{"compound": "Cs2HgTe2", "space_group": "Pbam", "method": "DFT-PBEsol", "volume of the unit cell (10 atoms) [Å³]": 467.5, "volume per atom [Å³]": 46.75}
{"compound": "La4GaSb", "space_group": "C2/c", "method": "DFT (r2SCAN)", "cell volume (24 atoms) [Å³]": 757.2}
{"compound": "PtNi3Ge2Si2", "space_group": "Pm", "method": "PET-OMat-S (machine-learned potential)", "cell volume V (8 atoms) [Å³]": 109.8}
{"compound": "ordered InP0.2As0.8", "space_group": "I-4m2", "method": "DFT-PBEsol", "unit cell volume [Å³]": 552.3, "number of atoms in the cell": 20, "volume per atom [Å³]": 27.62}
{"compound": "Y2TaNbO8", "space_group": "C222", "method": "PET-MAD-S 1.6+D3(BJ) (machine-learned potential)", "unit cell volume [Å³]": 350.6, "number of atoms in the cell": 24}
{"compound": "Si", "space_group": "C2/m", "method": "DFT-PBEsol", "volume of the conventional unit cell [Å³]": 333.3, "number of atoms in the cell": 16, "volume per atom [Å³]": 20.83}
{"compound": "PbCaZr2O6", "space_group": "P4/mmm", "method": "DFT (r2SCAN)", "unit-cell volume (Z = 1) [Å³]": 141.6}
{"compound": "HfZr2S6", "space_group": "P-3m1", "method": "DFT (r2SCAN)", "unit cell volume [Å³]": 175.2, "number of atoms in the cell": 9, "volume per atom [Å³]": 19.47}
{"compound": "tetragonal YC2", "space_group": "I4/mmm", "method": "MACE-MPA-0 (machine-learned potential)", "unit cell volume (6 atoms) [Å³]": 83.79}
{"compound": "Zn2SeTe", "space_group": "P3m1", "method": "r2SCAN+SOC", "volume of the unit cell [Å³]": 102.6, "number of atoms in the cell": 4}
{"compound": "MgHgSeS", "space_group": "P3m1", "method": "r2SCAN+rVV10", "volume of the conventional unit cell [Å³]": 102.7, "number of formula units Z": 1}
{"compound": "Sc5AgSe8", "space_group": "I-4", "method": "DFT-PBEsol", "conventional cell volume (Z = 2) [Å³]": 632.1, "volume per atom [Å³]": 22.58}